Task: estimate the GGA-PBEsol result for A15 Mo₃Pt (space group Pm3̄n).
Answer: cell volume (8 atoms) 121.7 Å³ and volume per atom 15.22 Å³

Task: estimate the GGA-PBEsol result for YbNi₂B₂C (space group I4/mmm).
Answer: conventional cell volume (Z = 2) 124.4 Å³ and volume per atom 10.37 Å³

Q: What does mBEEF give for CsWBr₆ (space group R3̄m)?
A: The unit cell volume (hexagonal axes) is 886.1 Å³, the number of atoms in the cell is 24 and the volume per atom is 36.92 Å³.

Task: estimate the GGA-PBE result for HfZrO₄ (space group R3̄m).
Answer: unit cell volume (hexagonal axes, 18 atoms) 198.4 Å³